Within r²SCAN+SOC, CuScSeS [C2/m, monoclinic] (remark: The undoped crystal's own electrons and holes change the coefficient by 10 μV/K or more up to 10¹⁸ per cm³ at 900 K, and the second set's often at heavier doping and lower temperature too. Those values hang on the gap, and on giving electrons and holes the same relaxation time. r2SCAN usually makes a gap too narrow. HSE06 gives these bands a gap of 1.63 eV) is found to have a ratio of electrical conductivity to relaxation time along the highest-conductivity axis at 600 K without doping of 0.00083 ×10¹⁸ per Ω m s, a ratio of electrical conductivity to relaxation time along the highest-conductivity axis at 900 K without doping of 0.032 ×10¹⁸ per Ω m s, a σ/τ (no doping, second principal direction, T = 600 K) of 0.00066 ×10¹⁸ per Ω m s, a σ/τ (no doping, second principal direction, T = 900 K) of 0.028 ×10¹⁸ per Ω m s, an undoped σ/τ along the least conducting axis at 600 K of 0.00032 ×10¹⁸ per Ω m s and an undoped σ/τ along the least conducting axis at 900 K of 0.016 ×10¹⁸ per Ω m s. BaAg2TiS4 [I222, orthorhombic] was studied in HSE06+SOC, where its σa/τ (undoped, 900 K) equals 0.0025 ×10¹⁸ per Ω m s, its σb/τ (undoped, 900 K) equals 0.0022 ×10¹⁸ per Ω m s and its intrinsic c-axis conductivity per unit relaxation time (σc/τ) at T = 900 K equals 0.0037 ×10¹⁸ per Ω m s. La2ZnPdO6 [P21/c, monoclinic] was studied in r²SCAN+SOC, where its undoped electrical conductivity over relaxation time at 900 K equals 0.00046 ×10¹⁸ per Ω m s. Sb4S3 [R-3m] was studied in HSE06+SOC, where its σa/τ (undoped, 300 K) equals 42 ×10¹⁸ per Ω m s, its σa/τ (undoped, 600 K) equals 40 ×10¹⁸ per Ω m s and its σa/τ (undoped, 900 K) equals 38 ×10¹⁸ per Ω m s. Within HSE06+SOC, AgScSeS [R3m, rhombohedral] is found to have a σa/τ (undoped, 900 K) of 0.00012 ×10¹⁸ per Ω m s and an intrinsic c-axis conductivity per unit relaxation time (σc/τ) at T = 900 K of 6.8e-05 ×10¹⁸ per Ω m s. ThOSe (thorium oxyselenide) [P4/nmm, tetragonal] was studied in HSE06+SOC, where its σa/τ (undoped, 900 K) equals 0.00099 ×10¹⁸ per Ω m s and its intrinsic c-axis conductivity per unit relaxation time (σc/τ) at T = 900 K equals 0.00042 ×10¹⁸ per Ω m s. PbSb2Te4 [R-3m, rhombohedral] was studied in r²SCAN+SOC (remark: The undoped crystal's own electrons and holes change the coefficient by 10 μV/K or more up to 10¹⁸ per cm³ at 300 K, up to 10¹⁹ at 600 K and up to 10²⁰ at 900 K, and the second set's often at heavier doping and lower temperature too. Those values hang on the gap, and on giving electrons and holes the same relaxation time. r2SCAN usually makes a gap too narrow. HSE06 gives these bands a gap of 0.12 eV), where its undoped electrical conductivity over relaxation time at 300 K equals 0.25 ×10¹⁸ per Ω m s, its undoped electrical conductivity over relaxation time at 600 K equals 1.2 ×10¹⁸ per Ω m s and its undoped electrical conductivity over relaxation time at 900 K equals 3.1 ×10¹⁸ per Ω m s. Within r²SCAN+SOC, Zr2SeS3 [Pmn21, orthorhombic] (remark: The undoped crystal's own electrons and holes change the coefficient by 10 μV/K or more up to 10¹⁸ per cm³ at 900 K, and the second set's often at heavier doping and lower temperature too. Those values hang on the gap, and on giving electrons and holes the same relaxation time. r2SCAN usually makes a gap too narrow. HSE06 gives these bands a gap of 1.45 eV) is found to have a σa/τ (undoped, 600 K) of 0.00057 ×10¹⁸ per Ω m s, a σa/τ (undoped, 900 K) of 0.034 ×10¹⁸ per Ω m s, a σb/τ (undoped, 600 K) of 0.00054 ×10¹⁸ per Ω m s, a σb/τ (undoped, 900 K) of 0.031 ×10¹⁸ per Ω m s, an intrinsic c-axis conductivity per unit relaxation time (σc/τ) at T = 600 K of 0.00033 ×10¹⁸ per Ω m s and an intrinsic c-axis conductivity per unit relaxation time (σc/τ) at T = 900 K of 0.017 ×10¹⁸ per Ω m s. chalcopyrite zinc silicon arsenide was studied in HSE06+SOC, where its σa/τ (undoped, 900 K) equals 0.00019 ×10¹⁸ per Ω m s and its intrinsic c-axis conductivity per unit relaxation time (σc/τ) at T = 900 K equals 0.00019 ×10¹⁸ per Ω m s. ZnAlAsS [R3m] was studied in r²SCAN+SOC, where its σa/τ (undoped, 900 K) equals 9e-05 ×10¹⁸ per Ω m s and its intrinsic c-axis conductivity per unit relaxation time (σc/τ) at T = 900 K equals 6.7e-05 ×10¹⁸ per Ω m s. Cd4Te3Se [R3m] was studied in HSE06+SOC, where its σa/τ (undoped, 600 K) equals 0.00039 ×10¹⁸ per Ω m s, its σa/τ (undoped, 900 K) equals 0.013 ×10¹⁸ per Ω m s, its intrinsic c-axis conductivity per unit relaxation time (σc/τ) at T = 600 K equals 0.00030 ×10¹⁸ per Ω m s and its intrinsic c-axis conductivity per unit relaxation time (σc/τ) at T = 900 K equals 0.010 ×10¹⁸ per Ω m s. Within HSE06+SOC, SrAg4Sb2 [R-3m, rhombohedral] is found to have a σa/τ (undoped, 300 K) of 78 ×10¹⁸ per Ω m s, a σa/τ (undoped, 600 K) of 80 ×10¹⁸ per Ω m s, a σa/τ (undoped, 900 K) of 84 ×10¹⁸ per Ω m s, an intrinsic c-axis conductivity per unit relaxation time (σc/τ) at T = 300 K of 73 ×10¹⁸ per Ω m s, an intrinsic c-axis conductivity per unit relaxation time (σc/τ) at T = 600 K of 74 ×10¹⁸ per Ω m s and an intrinsic c-axis conductivity per unit relaxation time (σc/τ) at T = 900 K of 76 ×10¹⁸ per Ω m s. NdTeCl [P4/nmm, tetragonal] was studied in HSE06, where its undoped electrical conductivity over relaxation time at 600 K equals 0.00033 ×10¹⁸ per Ω m s and its undoped electrical conductivity over relaxation time at 900 K equals 0.015 ×10¹⁸ per Ω m s. Within r²SCAN+SOC, Bi2TeSe2 [R3m, rhombohedral] (remark: The undoped crystal's own electrons and holes change the coefficient by 10 μV/K or more up to 10¹⁸ per cm³ at 300 K, up to 10¹⁹ at 600 K and up to 10²⁰ at 900 K, and the second set's often at heavier doping and lower temperature too. Those values, of which some even have their sign reversed, hang on the gap, and on giving electrons and holes the same relaxation time. r2SCAN usually makes a gap too narrow. HSE06 gives these bands a gap of 0.05 eV) is found to have a σa/τ (undoped, 300 K) of 0.30 ×10¹⁸ per Ω m s, a σa/τ (undoped, 600 K) of 1.7 ×10¹⁸ per Ω m s, a σa/τ (undoped, 900 K) of 4.4 ×10¹⁸ per Ω m s, an intrinsic c-axis conductivity per unit relaxation time (σc/τ) at T = 300 K of 0.078 ×10¹⁸ per Ω m s, an intrinsic c-axis conductivity per unit relaxation time (σc/τ) at T = 600 K of 0.43 ×10¹⁸ per Ω m s and an intrinsic c-axis conductivity per unit relaxation time (σc/τ) at T = 900 K of 1.1 ×10¹⁸ per Ω m s. Cd2Zn2Te3Se [C2, monoclinic] was studied in HSE06+SOC, where its ratio of electrical conductivity to relaxation time along the highest-conductivity axis at 900 K without doping equals 0.00027 ×10¹⁸ per Ω m s, its σ/τ (no doping, second principal direction, T = 900 K) equals 0.00026 ×10¹⁸ per Ω m s and its undoped σ/τ along the least conducting axis at 900 K equals 0.00025 ×10¹⁸ per Ω m s. Within r²SCAN+SOC, Li2SnSe3 [Cc] is found to have an undoped electrical conductivity over relaxation time at 900 K of 0.00019 ×10¹⁸ per Ω m s. Within r²SCAN+SOC, Tb2MgGe2 [P4/mbm, tetragonal] (remark: The undoped crystal's own electrons and holes change the coefficient by 10 μV/K or more up to 10²¹ per cm³ at 300 K, up to 10²¹ at 600 K and up to 10²¹ at 900 K, and the second set's often at heavier doping and lower temperature too. Those values hang on the overlap, and on giving electrons and holes the same relaxation time. r2SCAN can close a real gap. In the DFT code and without spin-orbit coupling, HSE06 gives these bands no gap) is found to have an undoped electrical conductivity over relaxation time at 300 K of 140 ×10¹⁸ per Ω m s, an undoped electrical conductivity over relaxation time at 600 K of 140 ×10¹⁸ per Ω m s and an undoped electrical conductivity over relaxation time at 900 K of 140 ×10¹⁸ per Ω m s. Within HSE06+SOC, NbTe4 (niobium tetratelluride) [P4/mcc, tetragonal] is found to have a σa/τ (undoped, 300 K) of 76 ×10¹⁸ per Ω m s, a σa/τ (undoped, 600 K) of 76 ×10¹⁸ per Ω m s, a σa/τ (undoped, 900 K) of 75 ×10¹⁸ per Ω m s, an intrinsic c-axis conductivity per unit relaxation time (σc/τ) at T = 300 K of 220 ×10¹⁸ per Ω m s, an intrinsic c-axis conductivity per unit relaxation time (σc/τ) at T = 600 K of 220 ×10¹⁸ per Ω m s and an intrinsic c-axis conductivity per unit relaxation time (σc/τ) at T = 900 K of 210 ×10¹⁸ per Ω m s. Within r²SCAN+SOC, AuAsTe [Pca21] (remark: The undoped crystal's own electrons and holes change the coefficient by 10 μV/K or more up to 10¹⁸ per cm³ at 600 K and up to 10¹⁹ at 900 K, and the second set's often at heavier doping and lower temperature too. Those values, of which some even have their sign reversed, hang on the gap, and on giving electrons and holes the same relaxation time. r2SCAN usually makes a gap too narrow. HSE06 gives these bands a gap of 0.72 eV) is found to have an undoped electrical conductivity over relaxation time at 300 K of 0.00016 ×10¹⁸ per Ω m s, an undoped electrical conductivity over relaxation time at 600 K of 0.068 ×10¹⁸ per Ω m s and an undoped electrical conductivity over relaxation time at 900 K of 0.65 ×10¹⁸ per Ω m s. Bi3Te2S [P-3m1] was studied in r²SCAN+SOC (remark: The undoped crystal's own electrons and holes change the coefficient by 10 μV/K or more up to 10¹⁹ per cm³ at 300 K, up to 10²⁰ at 600 K and up to 10²⁰ at 900 K, and the second set's often at heavier doping and lower temperature too. Those values hang on the gap, and on giving electrons and holes the same relaxation time. r2SCAN usually makes a gap too narrow. HSE06 gives these bands a gap of 0.04 eV), where its undoped electrical conductivity over relaxation time at 300 K equals 2.1 ×10¹⁸ per Ω m s, its undoped electrical conductivity over relaxation time at 600 K equals 5.8 ×10¹⁸ per Ω m s and its undoped electrical conductivity over relaxation time at 900 K equals 9.0 ×10¹⁸ per Ω m s. Zr2N2S [P63/mmc] was studied in r²SCAN+SOC (remark: The undoped crystal's own electrons and holes change the coefficient by 10 μV/K or more up to 10¹⁸ per cm³ at 900 K, and the second set's often at heavier doping and lower temperature too. Those values hang on the gap, and on giving electrons and holes the same relaxation time. r2SCAN usually makes a gap too narrow. HSE06 gives these bands a gap of 1.43 eV), where its undoped electrical conductivity over relaxation time at 600 K equals 0.00068 ×10¹⁸ per Ω m s and its undoped electrical conductivity over relaxation time at 900 K equals 0.022 ×10¹⁸ per Ω m s. Ba5Hf4S13 [I4/mmm, tetragonal] was studied in HSE06+SOC, where its σa/τ (undoped, 900 K) equals 0.0040 ×10¹⁸ per Ω m s. Within r²SCAN+SOC, Ag2BiScS4 [P2/m, monoclinic] (remark: The undoped crystal's own electrons and holes change the coefficient by 10 μV/K or more up to 10¹⁸ per cm³ at 900 K, and the second set's often at heavier doping and lower temperature too. Those values hang on the gap, and on giving electrons and holes the same relaxation time. r2SCAN usually makes a gap too narrow. HSE06 gives these bands a gap of 1.15 eV) is found to have an undoped electrical conductivity over relaxation time at 600 K of 0.0016 ×10¹⁸ per Ω m s and an undoped electrical conductivity over relaxation time at 900 K of 0.060 ×10¹⁸ per Ω m s. Within HSE06+SOC, Cd2Sn2AsP3 [C2, monoclinic] is found to have an undoped electrical conductivity over relaxation time at 600 K of 0.00018 ×10¹⁸ per Ω m s and an undoped electrical conductivity over relaxation time at 900 K of 0.0093 ×10¹⁸ per Ω m s. CaAu2SnS4 [I222, orthorhombic] was studied in HSE06+SOC, where its σa/τ (undoped, 900 K) equals 4.2e-05 ×10¹⁸ per Ω m s, its σb/τ (undoped, 900 K) equals 6.1e-05 ×10¹⁸ per Ω m s and its intrinsic c-axis conductivity per unit relaxation time (σc/τ) at T = 900 K equals 3.6e-05 ×10¹⁸ per Ω m s. InSbTe3 [P21/m] was studied in r²SCAN+SOC (remark: The undoped crystal's own electrons and holes change the coefficient by 10 μV/K or more up to 10²⁰ per cm³ at 300 K, up to 10²¹ at 600 K and up to 10²¹ at 900 K, and the second set's often at heavier doping and lower temperature too. Those values, of which some even have their sign reversed, hang on the overlap, and on giving electrons and holes the same relaxation time. r2SCAN can close a real gap. HSE06 gives these bands no gap), where its undoped σ/τ along the least conducting axis at 300 K equals 6.5 ×10¹⁸ per Ω m s, its undoped σ/τ along the least conducting axis at 600 K equals 11 ×10¹⁸ per Ω m s and its undoped σ/τ along the least conducting axis at 900 K equals 18 ×10¹⁸ per Ω m s. Within HSE06+SOC, NbRhGe [Pnma, orthorhombic] is found to have an undoped electrical conductivity over relaxation time at 300 K of 53 ×10¹⁸ per Ω m s, an undoped electrical conductivity over relaxation time at 600 K of 56 ×10¹⁸ per Ω m s and an undoped electrical conductivity over relaxation time at 900 K of 60 ×10¹⁸ per Ω m s. Within r²SCAN+SOC, Ir6Sn5B2 [P-62m, hexagonal] (remark: The undoped crystal's own electrons and holes change the coefficient by 10 μV/K or more up to 10²¹ per cm³ at 300 K, up to 10²¹ at 600 K and up to 10²¹ at 900 K, and the second set's often at heavier doping and lower temperature too. Those values, of which some even have their sign reversed, hang on the overlap, and on giving electrons and holes the same relaxation time. r2SCAN can close a real gap. HSE06 gives these bands no gap) is found to have an undoped electrical conductivity over relaxation time at 300 K of 170 ×10¹⁸ per Ω m s, an undoped electrical conductivity over relaxation time at 600 K of 170 ×10¹⁸ per Ω m s and an undoped electrical conductivity over relaxation time at 900 K of 180 ×10¹⁸ per Ω m s. Within HSE06+SOC, BiI3 (bismuth iodide) [P-31m, trigonal] is found to have an undoped electrical conductivity over relaxation time at 900 K of 0.00048 ×10¹⁸ per Ω m s. antiperovskite Sc3PbB was studied in r²SCAN+SOC (remark: The undoped crystal's own electrons and holes change the coefficient by 10 μV/K or more up to 10²¹ per cm³ at 300 K, up to 10²¹ at 600 K and up to 10²¹ at 900 K, and the second set's often at heavier doping and lower temperature too. Those values hang on the overlap, and on giving electrons and holes the same relaxation time. r2SCAN can close a real gap. HSE06 gives these bands no gap), where its undoped electrical conductivity over relaxation time at 300 K equals 35 ×10¹⁸ per Ω m s, its undoped electrical conductivity over relaxation time at 600 K equals 41 ×10¹⁸ per Ω m s and its undoped electrical conductivity over relaxation time at 900 K equals 49 ×10¹⁸ per Ω m s. Within HSE06+SOC, TiS2 (titanium(IV) sulfide) [R-3m, rhombohedral] is found to have a σa/τ (undoped, 300 K) of 4.5e-05 ×10¹⁸ per Ω m s, a σa/τ (undoped, 600 K) of 0.050 ×10¹⁸ per Ω m s, a σa/τ (undoped, 900 K) of 0.68 ×10¹⁸ per Ω m s, an intrinsic c-axis conductivity per unit relaxation time (σc/τ) at T = 300 K of 4.3e-06 ×10¹⁸ per Ω m s, an intrinsic c-axis conductivity per unit relaxation time (σc/τ) at T = 600 K of 0.0039 ×10¹⁸ per Ω m s and an intrinsic c-axis conductivity per unit relaxation time (σc/τ) at T = 900 K of 0.048 ×10¹⁸ per Ω m s. AgTaS3 [Cmcm, orthorhombic] was studied in HSE06+SOC, where its intrinsic c-axis conductivity per unit relaxation time (σc/τ) at T = 300 K equals 0.00073 ×10¹⁸ per Ω m s, its intrinsic c-axis conductivity per unit relaxation time (σc/τ) at T = 600 K equals 0.10 ×10¹⁸ per Ω m s and its intrinsic c-axis conductivity per unit relaxation time (σc/τ) at T = 900 K equals 0.67 ×10¹⁸ per Ω m s.